First-principles data

InGaS2 (C2/c) by r²SCAN → cell volume V 397.7 Å³, number of atoms in the cell 16, volume per atom 24.86 Å³
CNbSiTi (R3m, rhombohedral) by PBEsol → volume of the unit cell (hexagonal axes) 159.8 Å³, number of atoms in the cell 12, volume per atom 13.32 Å³
tantalum palladium antimonide TaPd₆Sb (P4/mmm, tetragonal) by HSE12s → cell volume V (Z = 1) 124.9 Å³
hafnium niobium selenide HfNb₃Se₆ (R3̄, rhombohedral) by HSE06 → unit cell volume (hexagonal axes) 1431 Å³, number of formula units Z 6
Ta-Co-Ir compound Ta₄CoIr (I422, tetragonal) by r²SCAN → cell volume 196.3 Å³, number of formula units Z 2
Cl₆LiP (R3̄, rhombohedral) by r²SCAN → volume of the unit cell (hexagonal axes) 523.2 Å³, number of formula units Z 3
Ca4Mg2OsO4 (I4/mmm) by r²SCAN+rVV10 → cell volume V (Z = 2) 317.5 Å³
CGe₃ (P3m1, trigonal) by PBEsol → cell volume (8 atoms) 136.4 Å³
AsGa₂InSb₂ (Cm, monoclinic) by r²SCAN → volume of the conventional unit cell 343.7 Å³, number of formula units Z 2
ordered W₀.₅Mo₀.₅ (Cmmm, orthorhombic) by EAM (force field) → unit cell volume (12 atoms) 189.2 Å³, volume per atom 15.77 Å³
VFe6Ge (P4/mmm) by r²SCAN → volume of the conventional unit cell (Z = 1) 94.48 Å³
Sr2SbF (C2/m) by r²SCAN → unit cell volume 461.6 Å³, number of atoms in the cell 16, volume per atom 28.85 Å³